Calculated properties

amorphous Hf51La37Zr12 oxynitride with 46% N
functional: r2SCAN+rVV10
remark: a learned potential made the glass
mass density: 7.880 g cm⁻³
E-modulus: 115.579 GPa
mean cation coordination number: 5.860
mean nearest-neighbour bond distance: 2.289 Å
energy of formation from the elements: -2.747 eV per atom

CoScTe (space group F-43m)
functional: r2SCAN
ρ: 7.05 g cm⁻³
energy relative to competing phases: 148 meV per atom
cohesive energy: 4.45 eV per atom

GaTeI (space group Pnnm)
functional: r2SCAN+D4
ρ: 5.06 g cm⁻³
energy relative to competing phases: -29 meV per atom
measured: GaTeI (phase not stated): density 4.75 g/cm³

amorphous 41.8Al₂O₃–58.2GeO₂ (mol%)
functional: r2SCAN+rVV10
remark: a learned potential made the glass
mass density: 3.77 g cm⁻³

TiPtAl₂ (space group P4/mmm)
functional: r2SCAN
ρ: 8.099 g cm⁻³
mean nearest-neighbour (NN) spacing: 2.691 Å
cell length a: 2.908 Å
lattice constant c: 7.201 Å
average distance from the Pt site to its 8 nearest neighbors: 2.647 Å

BaEr₃Co₇Si₇ (space group P4/nmm)
functional: r2SCAN
ρ: 7.17 g cm⁻³
energy relative to competing phases: 2 meV per atom
DOS(EF): 0.41 per eV per atom

BaIn₂P₂ (space group P6₃/mmc)
functional: r2SCAN+rVV10
ρ: 5.14 g cm⁻³
energy relative to competing phases: 6 meV per atom
cohesive energy: 3.69 eV per atom

Ge2Sc2Se5 (space group R3m)
functional: rVV10
ρ: 4.664 g cm⁻³
mean nearest-neighbour (NN) spacing: 2.658 Å
cell length a: 3.878 Å
lattice constant c: 51.68 Å
average distance from the Sc site to its 6 nearest neighbors: 2.748 Å

amorphous Sb37Te63
functional: r2SCAN+rVV10
remark: a learned potential made the glass
mass density: 5.90 g cm⁻³

a-Ge₄₀Sb₉Te₅₁
functional: r2SCAN+rVV10
remark: a learned potential made the glass
mass density: 5.622 g cm⁻³
E-modulus: 28.775 GPa
mean coordination number (MCN): 2.954
mean nearest-neighbour bond distance: 2.747 Å
energy of formation from the elements: 0.053 eV per atom

LaCu₃O₆ (space group P4/mmm)
functional: r2SCAN
ρ: 6.28 g cm⁻³
energy relative to competing phases: 192 meV per atom
cohesive energy: 4.53 eV per atom
DOS(EF): 0.55 per eV per atom

amorphous La55Al45 oxynitride with 40% N
functional: r2SCAN+rVV10
remark: a learned potential made the glass
mass density: 5.256 g cm⁻³
E-modulus: 97.043 GPa
mean cation coordination number: 5.307
mean nearest-neighbour bond distance: 2.290 Å
energy of formation from the elements: -2.616 eV per atom

Ca2Pt4AlSn3 (space group P-4m2)
functional: r2SCAN
ρ: 9.67 g cm⁻³

Co21B6Sb2 (space group Fm-3m)
functional: r2SCAN
ρ: 8.87 g cm⁻³

Cu₂Pt (space group P-3m1)
functional: PBEsol
ρ: 13.89 g cm⁻³
mean nearest-neighbour (NN) spacing: 2.543 Å
cell length a: 2.659 Å
lattice constant c: 6.287 Å
average distance from the Cu site to its 12 nearest neighbors: 2.615 Å

Rh2TiSi (space group I4/mmm)
functional: r2SCAN
ρ: 8.61 g cm⁻³
energy relative to competing phases: 18 meV per atom
cohesive energy: 6.01 eV per atom
DOS(EF): 0.29 per eV per atom

PtSiS (space group Pca2₁)
functional: r2SCAN
ρ: 8.645 g cm⁻³
mean nearest-neighbour (NN) spacing: 2.268 Å
cell length a: 5.799 Å
lattice parameter b: 5.886 Å
lattice constant c: 5.745 Å
average distance from the Si site to its 4 nearest neighbors: 2.339 Å

Ni2HgIn (space group Fm-3m)
functional: PBEsol
ρ: 12.15 g cm⁻³
energy relative to competing phases: 98 meV per atom
DOS(EF): 0.53 per eV per atom

LaZnIn₃ (space group I4mm)
functional: r2SCAN
ρ: 7.31 g cm⁻³

LiMnSiO₄ (space group Cmcm)
functional: r2SCAN
ρ: 3.76 g cm⁻³
energy relative to competing phases: 43 meV per atom
cohesive energy: 5.50 eV per atom

a-Sb₃₃Se₄₅Te₂₂
functional: r2SCAN+rVV10
remark: a learned potential made the glass
mass density: 5.375 g cm⁻³
mean nearest-neighbour bond distance: 2.705 Å
energy of formation from the elements: -0.104 eV per atom

ZrOSe (space group P213)
functional: r2SCAN+rVV10
ρ: 6.25 g cm⁻³
energy relative to competing phases: 15 meV per atom
cohesive energy: 6.51 eV per atom

Mn₃(SeO₃)₄ (space group P-1)
functional: r2SCAN+U+rVV10
ρ: 4.22 g cm⁻³
energy relative to competing phases: 42 meV per atom

Zr₆₃Ti₂₇Al₁₀ metallic glass
functional: r2SCAN
remark: a learned potential made the glass
mass density: 5.79 g cm⁻³